Simulation summary

According to PBE, CuPt-ordered GaAs0.5Sb0.5 has a volume of the conventional unit cell (hexagonal axes, 12 atoms) of 322.3 Å³. At the HSE06 level, MnNb8 (space group I4/mmm) shows a volume of the conventional unit cell of 306.2 Å³, a number of formula units Z of 2 and a volume per atom of 17.01 Å³. According to SevenNet-0 (machine-learned potential), CGe4Si2Sn (space group P1) has a volume of the conventional unit cell of 162.3 Å³, a number of atoms in the cell of 8 and a volume per atom of 20.29 Å³. At the PBEsol level, Cd2Pb2S5Sn (space group R3m) shows a volume of the conventional unit cell (hexagonal axes, 30 atoms) of 683.8 Å³. According to MACE-MPA-0 (machine-learned potential), BrO3Rb (space group R3m) (remark: doubtful: it relaxed to a cell whose proportions differ from the given one's by over 8%) has a volume of the conventional unit cell (hexagonal axes) of 307.1 Å³ and a number of atoms in the cell of 15. According to r²SCAN, NiAs-type MgTe (space group P6_3/mmc) has a volume of the conventional unit cell of 105.2 Å³ and a number of formula units Z of 2. According to PBE+D3(BJ), TaPtS4 (space group P2/m) has a volume of the conventional unit cell of 114.6 Å³ and a number of formula units Z of 1. At the r²SCAN level, hafnon (HfO4Si) shows a volume of the conventional unit cell (Z = 4) of 258.7 Å³. According to r²SCAN, B2Ba3O12Ti3 (space group P-62m) has a volume of the conventional unit cell (20 atoms) of 255.8 Å³. According to r²SCAN+rVV10, O5PdSe2 (space group C2/c) has a volume of the conventional unit cell of 458.9 Å³ and a number of atoms in the cell of 32. According to PET-OMAD-S (machine-learned potential), ordered AlAs0.4Sb0.6 (space group R-3m) has a volume of the conventional unit cell (hexagonal axes) of 626.5 Å³ and a number of atoms in the cell of 30. According to M06-SX, AgCl6NaPt (space group P312) has a volume of the conventional unit cell of 226.8 Å³ and a number of atoms in the cell of 9. At the MACE-MPA-0 (machine-learned potential) level, O3SnSr (space group P4/mbm) shows a volume of the conventional unit cell of 137.2 Å³ and a number of atoms in the cell of 10. At the r²SCAN level, O6RuSr2Ti (space group P4/mbm) shows a volume of the conventional unit cell of 239.8 Å³ and a number of formula units Z of 2. According to optB88-vdW, YZrCu2Sn2 (space group P-6m2) has a volume of the conventional unit cell of 123.0 Å³ and a number of atoms in the cell of 6. At the CHGNet 0.3.0 (machine-learned potential) level, Al2Ti (space group I4/mmm) (remark: doubtful: it relaxed to a cell whose proportions differ from the given one's by over 8%) shows a volume of the conventional unit cell (Z = 2) of 96.37 Å³. At the r²SCAN level, BaPdS (space group P6_3/mmc) shows a volume of the conventional unit cell (Z = 2) of 141.7 Å³. According to optB88-vdW, cubic F3KMn has a volume of the conventional unit cell of 73.80 Å³ and a number of atoms in the cell of 5. According to PBEsol, NiPb2Sr (space group Cmcm) has a volume of the conventional unit cell of 416.1 Å³ and a number of formula units Z of 4. According to MACE-MPA-0 (machine-learned potential), IrNdSi3 (space group I4mm) has a volume of the conventional unit cell (Z = 2) of 179.5 Å³. According to HSE06, HNaS (space group R3m) has a volume of the conventional unit cell (hexagonal axes, 9 atoms) of 155.8 Å³. According to r²SCAN, As2BeCa2 (space group Cmce) has a volume of the conventional unit cell of 507.4 Å³ and a number of atoms in the cell of 20. According to HSE06, CuRbS2SeZr (space group Cmcm) has a volume of the conventional unit cell (Z = 4) of 582.0 Å³. According to SevenNet-0+D3(BJ) (machine-learned potential), Te4O6ClF3 (space group P1) has a volume of the conventional unit cell of 205.9 Å³ and a number of formula units Z of 1. At the LDA level, BrC7F4N (space group Pna2_1) shows a volume of the conventional unit cell (52 atoms) of 663.9 Å³. According to r²SCAN+rVV10, BiFeNi2 (space group Pmna) has a volume of the conventional unit cell (80 atoms) of 1389 Å³. According to r²SCAN+D3(BJ), CsPbBrCl2 (space group P4/mmm) has a volume of the conventional unit cell of 188.5 Å³ and a number of atoms in the cell of 5. According to PBEsol, OsSn2 (space group I4/mcm) has a volume of the conventional unit cell of 233.6 Å³ and a number of formula units Z of 4. At the RPBE level, NaP2S6Yb (space group P-1) shows a volume of the conventional unit cell of 512.2 Å³ and a number of atoms in the cell of 20. At the HSE06 level, Nb3O6Zr (space group R-3) shows a volume of the conventional unit cell (hexagonal axes, Z = 6) of 834.6 Å³ and a volume per atom of 13.91 Å³. At the r²SCAN+rVV10 level, F2N2V (space group P4/mmm) shows a volume of the conventional unit cell (Z = 1) of 80.20 Å³. At the vdW-DF3-opt2 level, Al3Ca2 (space group Fdd2) shows a volume of the conventional unit cell (40 atoms) of 963.0 Å³ and a volume per atom of 24.08 Å³.